compound & symmetry & method & NLO coefficient d$_{powder}$ [pm/V] & max. d$_{SHG}$ (all polarizations parallel) [pm/V] & Miller's delta [pm/V] \\
\hline
monoclinic Ge$_{2}$P$_{2}$S$_{6}$ & Pc, monoclinic & r2SCAN & 13.0 & 20.7 & 0.086 \\
tetragonal AlInZnSe$_{4}$ & I$\bar{4}$, tetragonal & r2SCAN & 23.4 & 31.9 & 0.153 \\
orthorhombic Ti$_{2}$Zr$_{3}$Pb$_{5}$O$_{15}$ & Cmm2, orthorhombic & r2SCAN & 10.3 & 12.4 & 0.096 \\
KSr4(BO3)3 & Ama2 & r2SCAN & 0.49 & 0.84 & 0.068 \\
triclinic In$_{2}$ZnTe$_{3}$S & P1, triclinic & r2SCAN & 65.0 & 107 & 0.183 \\
orthorhombic In$_{2}$S$_{3}$ & Cmc2$_{1}$, orthorhombic & r2SCAN & 5.00 & 7.84 & 0.035 \\
hexagonal SnBaGe$_{3}$O$_{9}$ & P$\bar{6}$c2, hexagonal & r2SCAN & 0.19 & 0.28 & 0.023 \\
orthorhombic Sr$_{5}$B$_{3}$O$_{9}$Br & C222$_{1}$, orthorhombic & r2SCAN & 0.54 & 0.74 & 0.067 \\